DFT results

We ran r²SCAN on a random alloy of CdSiAs0.214P1.786 [I-42d] and found that its average cadmium–arsenic nearest-neighbour (NN) separation is 2.63 Å, its average cadmium–phosphorus nearest-neighbour (NN) separation is 2.57 Å, its average silicon–arsenic nearest-neighbour (NN) separation is 2.34 Å and its average silicon–phosphorus nearest-neighbour (NN) separation is 2.26 Å.
When orthorhombic Hf2Ni2Si3 [Cmcm, no. 63] is calculated with r²SCAN, the mean Bader basin volume V_Bader of Hf is 13.4 Å³, the mean Bader basin volume V_Bader of Ni is 12.8 Å³ and the mean Bader basin volume V_Bader of Si is 16.0 Å³.